PBEsol+DMFT gives FeCo3Pd2 (space group P2/m) (on the lattice of FeCo3Ni2) an electronic heat capacity coefficient γ of 64.74 mJ/(mol K²).

PBEsol+DMFT gives LaRhSi (lanthanum rhodium silicide) (space group P4/nmm) an electronic heat capacity coefficient γ of 1.464 mJ/(mol K²).

PBEsol+DMFT gives MgNiGa (space group P-62m) an electronic heat capacity coefficient γ of 3.627 mJ/(mol K²).

PBEsol+DMFT gives BaSrCu3O5 (barium strontium copper oxide) (space group Amm2) ((001) biaxial strain, ε = -2%) an electronic heat capacity coefficient γ of 9.68 mJ/(mol K²).

PBEsol+DMFT gives the (100) surface of intermetallic CrRh3 (space group I4/mmm) (3.7 Å slab) an electronic heat capacity coefficient γ of 20.752 mJ/(mol K²).

PBEsol+DMFT predicts that SrCuTeO6 (space group P-31c) has an electronic heat capacity coefficient γ of 13.365 mJ/(mol K²).

PBEsol+DMFT predicts that intermetallic HfNbMnCo (space group F-43m) has an electronic heat capacity coefficient γ of 22.072 mJ/(mol K²).

PBEsol+DMFT predicts that ErCoC (erbium cobalt carbide) (space group P42/mmc) (+1.6% [100] uniaxial strain) has an electronic heat capacity coefficient γ of 15.243 mJ/(mol K²).

PBEsol+DMFT predicts that intermetallic W2IrRh (space group I4/mmm) has an electronic heat capacity coefficient γ of 4.492 mJ/(mol K²).

PBEsol+DMFT predicts that YFe2Ge2 (yttrium iron germanide) (space group I4/mmm) has an electronic heat capacity coefficient γ of 20.670 mJ/(mol K²). Measurements on it find a Sommerfeld coefficient of 100 mJ/(mol K²) (ThCr2Si2 type, heat capacity).

PBEsol+DMFT gives BaPbMo2O6 (barium lead molybdenum oxide) (space group Fm-3m) an electronic heat capacity coefficient γ of 15.47 mJ/(mol K²).

PBEsol+DMFT gives the (110) surface of NbFe2In (space group Fm-3m) (4.3 Å film) an electronic heat capacity coefficient γ of 59.48 mJ/(mol K²).

PBEsol+DMFT predicts that V5Se2S2 (space group C2/m) ((001) biaxial strain, ε = +1.2%) has an electronic heat capacity coefficient γ of 22.311 mJ/(mol K²).

PBEsol+DMFT gives intermetallic TiTa7 (space group P4/mmm) (in the TiMo7 lattice) an electronic heat capacity coefficient γ of 27.288 mJ/(mol K²).

PBEsol+DMFT predicts that Hf6ZrTiN2 (hafnium zirconium titanium nitride) (space group P4/mmm) has an electronic heat capacity coefficient γ of 23.93 mJ/(mol K²).

PBEsol+DMFT predicts that intermetallic Zr2VMoGa2 (space group P-4m2) has an electronic heat capacity coefficient γ of 9.906 mJ/(mol K²).